R-3m TlBiS2(0001) on R-3c Al2O3(0001) / r²SCAN+rVV10 / work of separation: 0.583 J/m2 / shortest interatomic distance across the interface: 2.36 Å / interface dipole: -0.0611 eV
Ca₂In₂Mg [C2/m] / r2SCAN / per-atom electron population of the occupied In(5s) states: 1.5 / occupied In 5s band centre relative to EF: -5.37 eV / per-atom electron population of the occupied In(5p) states: 3.2 / occupied In 5p band centre relative to EF: -1.49 eV
Ag₂Ba₂S₅U [C2/m] / r²SCAN+rVV10 / shortest Ag–S bond length: 2.50 Å / shortest U–S bond length: 2.67 Å / shortest Ba–S bond length: 3.11 Å
SbSeTe [C2/m] / HSE06 with spin–orbit coupling / Seebeck coefficient S of the undoped material in its most conductive direction at 300 K: -230 μV K⁻¹ / Seebeck coefficient S of the undoped material in its most conductive direction at 600 K: -182 μV K⁻¹ / Seebeck coefficient S of the undoped material in its most conductive direction at 900 K: -183 μV K⁻¹ / intrinsic thermopower along the second most conductive direction at 300 K: 322 μV K⁻¹ / intrinsic thermopower along the second most conductive direction at 600 K: 191 μV K⁻¹ / intrinsic thermopower along the second most conductive direction at 900 K: 164 μV K⁻¹
interface of ZnCdSe (Zn content 25%) with Hg₀.₅₆₂₅Cd₀.₀₆₂₅Mg₀.₃₇₅Se on Zn₀.₂₅Cd₀.₇₅Se(001) / HSE06 with spin–orbit coupling / conduction-band offset (Hg₀.₅₆₂₅Cd₀.₀₆₂₅Mg₀.₃₇₅Se minus Zn₀.₂₅Cd₀.₇₅Se): -0.397 eV / valence-band offset (Zn₀.₂₅Cd₀.₇₅Se minus Hg₀.₅₆₂₅Cd₀.₀₆₂₅Mg₀.₃₇₅Se): -0.0951 eV / calculated bandgap of Zn₀.₂₅Cd₀.₇₅Se: 1.54 eV / calculated bandgap of Hg₀.₅₆₂₅Cd₀.₀₆₂₅Mg₀.₃₇₅Se: 1.04 eV
InMoO4 [C2/c] / r²SCAN+U / per-atom electron population of the occupied In(5s) states: 0.5 / barycentre of the filled part of the In 5s band referenced to the valence band edge Ev: -6.33 eV / per-atom electron population of the occupied In(5p) states: 0.7 / barycentre of the filled part of the In 5p band referenced to the valence band edge Ev: -5.04 eV / per-atom electron population of the occupied Mo(4d) states: 3.5 / barycentre of the filled part of the Mo 4d band referenced to the valence band edge Ev: -4.76 eV
ordered Zr₀.₅Ti₀.₅CoIrZn [P4̄m2] / r2SCAN / net magnetization: 0.0 μB per atom
Pmmn Cu3Sn(001) on R-3m TlSbTe2(01-12) / r²SCAN+rVV10 (remark: this method failed a lab check: work of separation) / work of separation: 0.953 J/m2